Computed values

6H-ZnSe (space group P63mc), electrons
functional: r2SCAN with spin–orbit coupling
Seebeck coefficient (1e+18 cm⁻³ doping, 300 K): -233 μV K⁻¹
Seebeck coefficient (1e+19 cm⁻³ doping, 300 K): -79 μV K⁻¹

LaYCu2O4 (space group P-3m1), electrons
functional: r2SCAN with spin–orbit coupling
peak relaxation-time-normalized power factor at 300 K: 15 ×10¹⁰ W/(m K² s)
peak relaxation-time-normalized power factor at 600 K: 32 ×10¹⁰ W/(m K² s)
peak relaxation-time-normalized power factor at 900 K: 42 ×10¹⁰ W/(m K² s)

CsAlS2 (space group C2/c), -1.5% uniaxial strain along [010]
functional: DFT-HSE06
calculated lowest direct bandgap: 4.546 eV
ΔE vs. the undeformed cell: 0.435 meV/atom
σ (uniaxial, tension positive): -0.267 GPa

Ca2GeAs2 (space group P21/c)
functional: DFT-r2SCAN
nearest-neighbour Ge–As distance: 2.38 Å
nearest-neighbour Ca–As distance: 2.93 Å

Ag3F8 (space group P21/c)
functional: DFT-r2SCAN
nearest-neighbour Ag–F distance: 1.92 Å

Cu2ZnSi0.5Ge0.5Te4 (space group I-42m), random alloy
functional: r2SCAN+rVV10
mean Si–Te NN distance: 2.56 Å
mean Ge–Te NN distance: 2.63 Å

ScRhNiZn (space group F-43m)
functional: DFT-PBEsol
lowest zone-center optical phonon frequency (negative if imaginary): 162.7 cm-1

Zn5SSe4 (space group R3m)
functional: DFT-PBEsol
lowest zone-center optical phonon frequency (negative if imaginary): 37.88 cm-1
lattice thermal conductivity (κxx + κyy + κzz)/3 at 300 K: 14.04 W m⁻¹ K⁻¹
κL perpendicular to c at 300 K: 14.99 W m⁻¹ K⁻¹
average lattice thermal conductivity of the isotopically pure crystal at 300 K: 14.62 W m⁻¹ K⁻¹